Computed values

When monoclinic SnPbCdZnK₂Rb₂ (Cm) (1/1 superlattice) is calculated with optB88-vdW (remark: doubtful: the gap is so narrow that the bands may be crossed or inverted), the calculated electronic band gap is 0.14 eV.
We ran BLYP on a (010)-oriented surface of monoclinic vanadyl molybdate (VMoO₅) (Cm) (7.4 Å thick layer) and found that its calculated electronic band gap is 0.21 eV. As measured, bulk VMoO5 (P4/n) has an optical gap of 0.9 eV (direct allowed plot, lower of two edges, photoacoustic spectroscopy).